Calculated properties

With r2SCAN, we obtain for Y₂ScRuGa₃Ge₂ [Amm2] a Drude plasma frequency of 1.97 eV, a Fermi-surface rms average of vF of 3.31 ×10⁵ m/s, a bulk resistivity × electron mean free path of 44.4 ×10⁻¹⁶ Ω m², a minimum plasma energy ħω_p of 1.66 eV, a largest intraband plasma frequency of 2.36 eV and a resistivity × MFP along the best axis of 31.9 ×10⁻¹⁶ Ω m².

With r2SCAN, we obtain for CaSc₃Fe [Pm3̄m] a Drude plasma frequency of 3.09 eV, a Fermi-surface rms average of vF of 3.53 ×10⁵ m/s, a bulk resistivity × electron mean free path of 18.7 ×10⁻¹⁶ Ω m² and a charge-current spin polarization Pj of 25 %.